Calculated properties

[r²SCAN] HgIn2PbBr4 (C2/m, No. 12): bulk elastic modulus = 16 GPa
[r²SCAN] CaFe2O4-type SrSc2O4: bulk elastic modulus = 155 GPa
[PET-MAD-S 1.6 (machine-learned potential)] Hf2AuAl (I4/mmm, No. 139): bulk elastic modulus = 133 GPa
[r²SCAN] double perovskite Eu2MgIrO6: bulk elastic modulus = 163 GPa
[r2SCAN+rVV10] K2MgGeSe4 (I-42m, No. 121): bulk elastic modulus = 27 GPa
[LDA] U2Co2In (P4/mbm, No. 127): bulk elastic modulus = 169 GPa
[r²SCAN] LiGa2Al3O8 (P4332): bulk elastic modulus = 207 GPa
[r2SCAN+U+rVV10] NaTiF4 (Pbcn, No. 60): bulk elastic modulus = 56 GPa
[r²SCAN] CoIr2 (Cm, No. 8): bulk elastic modulus = 308 GPa
[r²SCAN] Cu2HgIn2S5 (C2, No. 5): bulk elastic modulus = 69 GPa
[r2SCAN+rVV10] Ca3SbP (Cmcm, No. 63): bulk elastic modulus = 44 GPa
[r²SCAN] ScVCu4Zn2 (P4/mmm, No. 123): bulk elastic modulus = 123 GPa